Calculated properties

RhPt₅Zn₆ [P2/m] was studied in DFT-r2SCAN, where its hull distance equals 14 meV atom⁻¹, its cohesive energy equals 4.16 eV atom⁻¹, its density of states at the Fermi level equals 0.24 per eV per atom, its Sommerfeld parameter γ from the bare DOS at EF equals 7.0 mJ/(mol K²), its ρ_calc equals 14.55 g/cm³ and its formation energy E_f calculated with spin–orbit coupling (SOC) equals -0.572 eV atom⁻¹. Within DFT-r2SCAN, Sc₈Ni₂Ru [C2/m] is found to have a hull distance of 0.0 meV atom⁻¹, a cohesive energy of 4.68 eV atom⁻¹, a density of states at the Fermi level of 1.10 per eV per atom, a Sommerfeld parameter γ from the bare DOS at EF of 28.5 mJ/(mol K²) and a ρ_calc of 4.44 g/cm³. Sc2CrCo3 [P63/mmc] was studied in DFT-r2SCAN, where its hull distance equals 114 meV atom⁻¹, its cohesive energy equals 4.41 eV atom⁻¹, its density of states at the Fermi level equals 0.79 per eV per atom, its Sommerfeld parameter γ from the bare DOS at EF equals 11.22 mJ/(mol K²) and its ρ_calc equals 6.09 g/cm³. NaInPb [P4/nmm] was studied in DFT-r2SCAN, where its hull distance equals 19 meV atom⁻¹, its cohesive energy equals 2.31 eV atom⁻¹, its density of states at the Fermi level equals 0.21 per eV per atom, its Sommerfeld parameter γ from the bare DOS at EF equals 1.47 mJ/(mol K²), its ρ_calc equals 6.34 g/cm³ and its formation energy E_f calculated with spin–orbit coupling (SOC) equals -0.236 eV atom⁻¹. La4SnS3 [I4/mmm] was studied in r2SCAN+rVV10, where its hull distance equals 50 meV atom⁻¹, its cohesive energy equals 5.74 eV atom⁻¹, its density of states at the Fermi level equals 0.39 per eV per atom, its Sommerfeld parameter γ from the bare DOS at EF equals 7.36 mJ/(mol K²), its ρ_calc equals 5.72 g/cm³ and its formation energy E_f calculated with spin–orbit coupling (SOC) equals -2.038 eV atom⁻¹. Within DFT-r2SCAN, SrNp₂F₁₁ [Ibam] is found to have a hull distance of 25 meV atom⁻¹, a cohesive energy of 5.32 eV atom⁻¹, a density of states at the Fermi level of 0.77 per eV per atom, a Sommerfeld parameter γ from the bare DOS at EF of 25.3 mJ/(mol K²), a ρ_calc of 5.08 g/cm³ and a formation energy E_f calculated with spin–orbit coupling (SOC) of -3.893 eV atom⁻¹. NiRuPt₂ [I4/mmm] was studied in DFT-r2SCAN, where its hull distance equals 86 meV atom⁻¹, its cohesive energy equals 5.59 eV atom⁻¹, its density of states at the Fermi level equals 0.90 per eV per atom, its Sommerfeld parameter γ from the bare DOS at EF equals 8.48 mJ/(mol K²), its ρ_calc equals 16.65 g/cm³ and its formation energy E_f calculated with spin–orbit coupling (SOC) equals -0.006 eV atom⁻¹. Within DFT-r2SCAN, Pd₂AgCd₃ [P4/mmm] is found to have a hull distance of 4 meV atom⁻¹, a cohesive energy of 2.71 eV atom⁻¹, a density of states at the Fermi level of 0.32 per eV per atom, a Sommerfeld parameter γ from the bare DOS at EF of 4.44 mJ/(mol K²) and a ρ_calc of 10.38 g/cm³. Within DFT-r2SCAN, ZrRh₃In₂ [P4/mmm] is found to have a hull distance of 61 meV atom⁻¹, a cohesive energy of 5.15 eV atom⁻¹, a density of states at the Fermi level of 0.41 per eV per atom, a Sommerfeld parameter γ from the bare DOS at EF of 5.76 mJ/(mol K²) and a ρ_calc of 10.31 g/cm³. Ta₅W₆Mo [Immm] was studied in DFT-r2SCAN, where its hull distance equals 34 meV atom⁻¹, its cohesive energy equals 7.87 eV atom⁻¹, its density of states at the Fermi level equals 0.53 per eV per atom, its Sommerfeld parameter γ from the bare DOS at EF equals 15.1 mJ/(mol K²), its ρ_calc equals 17.53 g/cm³ and its formation energy E_f calculated with spin–orbit coupling (SOC) equals -0.097 eV atom⁻¹. Sc₂CrAgC [P4/mmm] was studied in DFT-r2SCAN, where its hull distance equals 58 meV atom⁻¹, its cohesive energy equals 4.75 eV atom⁻¹, its density of states at the Fermi level equals 0.38 per eV per atom, its Sommerfeld parameter γ from the bare DOS at EF equals 4.45 mJ/(mol K²) and its ρ_calc equals 5.30 g/cm³. Within DFT-r2SCAN, Mg3In2Sn [P4/mmm] is found to have a hull distance of 68 meV atom⁻¹, a cohesive energy of 2.31 eV atom⁻¹, a density of states at the Fermi level of 0.36 per eV per atom, a Sommerfeld parameter γ from the bare DOS at EF of 5.10 mJ/(mol K²), a ρ_calc of 5.09 g/cm³ and a formation energy E_f calculated with spin–orbit coupling (SOC) of -0.116 eV atom⁻¹. Cs₂Tl₃Pb [C2/c] was studied in DFT-r2SCAN, where its hull distance equals 29 meV atom⁻¹, its cohesive energy equals 1.94 eV atom⁻¹, its density of states at the Fermi level equals 0.35 per eV per atom, its Sommerfeld parameter γ from the bare DOS at EF equals 4.98 mJ/(mol K²), its ρ_calc equals 6.82 g/cm³ and its formation energy E_f calculated with spin–orbit coupling (SOC) equals -0.247 eV atom⁻¹. Rh₄PdPt₄ [I4/mmm] was studied in DFT-r2SCAN, where its hull distance equals 25 meV atom⁻¹, its cohesive energy equals 5.40 eV atom⁻¹, its density of states at the Fermi level equals 1.33 per eV per atom, its Sommerfeld parameter γ from the bare DOS at EF equals 28.26 mJ/(mol K²), its ρ_calc equals 16.29 g/cm³ and its formation energy E_f calculated with spin–orbit coupling (SOC) equals -0.006 eV atom⁻¹. LaCu4AsP2 [P4/nmm] was studied in DFT-r2SCAN, where its hull distance equals 39 meV atom⁻¹, its cohesive energy equals 4.17 eV atom⁻¹, its density of states at the Fermi level equals 0.15 per eV per atom, its Sommerfeld parameter γ from the bare DOS at EF equals 2.80 mJ/(mol K²) and its ρ_calc equals 6.90 g/cm³. Y₃Sc [Pmm2] was studied in DFT-r2SCAN, where its hull distance equals 35 meV atom⁻¹, its cohesive energy equals 4.06 eV atom⁻¹, its density of states at the Fermi level equals 0.89 per eV per atom, its Sommerfeld parameter γ from the bare DOS at EF equals 8.36 mJ/(mol K²) and its ρ_calc equals 4.11 g/cm³. Sr₄Ag₂O [I4/mmm] was studied in DFT-r2SCAN, where its hull distance equals 80 meV atom⁻¹, its cohesive energy equals 3.19 eV atom⁻¹, its density of states at the Fermi level equals 0.35 per eV per atom, its Sommerfeld parameter γ from the bare DOS at EF equals 5.74 mJ/(mol K²) and its ρ_calc equals 4.63 g/cm³. Within DFT-r2SCAN, Ni20Al3B6 [Fm-3m] is found to have a hull distance of 0.0 meV atom⁻¹, a cohesive energy of 5.26 eV atom⁻¹, a density of states at the Fermi level of 0.44 per eV per atom, a Sommerfeld parameter γ from the bare DOS at EF of 30.2 mJ/(mol K²) and a ρ_calc of 7.84 g/cm³. MgPt₃Si [Cm] was studied in DFT-r2SCAN, where its hull distance equals 87 meV atom⁻¹, its cohesive energy equals 5.42 eV atom⁻¹, its density of states at the Fermi level equals 0.27 per eV per atom, its Sommerfeld parameter γ from the bare DOS at EF equals 3.20 mJ/(mol K²), its ρ_calc equals 12.73 g/cm³ and its formation energy E_f calculated with spin–orbit coupling (SOC) equals -0.700 eV atom⁻¹. Y₄CoAg [C2/c] was studied in DFT-r2SCAN, where its hull distance equals 32 meV atom⁻¹, its cohesive energy equals 4.13 eV atom⁻¹, its density of states at the Fermi level equals 0.75 per eV per atom, its Sommerfeld parameter γ from the bare DOS at EF equals 10.56 mJ/(mol K²) and its ρ_calc equals 5.54 g/cm³. Fe4Ge [P-1] was studied in DFT-r2SCAN, where its hull distance equals 5 meV atom⁻¹, its cohesive energy equals 4.57 eV atom⁻¹, its density of states at the Fermi level equals 0.39 per eV per atom, its Sommerfeld parameter γ from the bare DOS at EF equals 4.60 mJ/(mol K²) and its ρ_calc equals 8.11 g/cm³. Ni₂Ge (dinickel germanide) [P2₁/m] was studied in DFT-r2SCAN, where its hull distance equals 24 meV atom⁻¹, its cohesive energy equals 4.63 eV atom⁻¹, its density of states at the Fermi level equals 0.35 per eV per atom, its Sommerfeld parameter γ from the bare DOS at EF equals 2.49 mJ/(mol K²) and its ρ_calc equals 8.78 g/cm³. Within DFT-r2SCAN, Ba₂In₂Sn [C2/m] is found to have a hull distance of 89 meV atom⁻¹, a cohesive energy of 3.07 eV atom⁻¹, a density of states at the Fermi level of 0.39 per eV per atom, a Sommerfeld parameter γ from the bare DOS at EF of 4.60 mJ/(mol K²), a ρ_calc of 5.46 g/cm³ and a formation energy E_f calculated with spin–orbit coupling (SOC) of -0.647 eV atom⁻¹. Within DFT-r2SCAN, Hf₄Co₃Rh [R-3m] is found to have a hull distance of 19 meV atom⁻¹, a cohesive energy of 6.16 eV atom⁻¹, a density of states at the Fermi level of 0.41 per eV per atom, a Sommerfeld parameter γ from the bare DOS at EF of 7.68 mJ/(mol K²), a ρ_calc of 12.64 g/cm³ and a formation energy E_f calculated with spin–orbit coupling (SOC) of -0.537 eV atom⁻¹.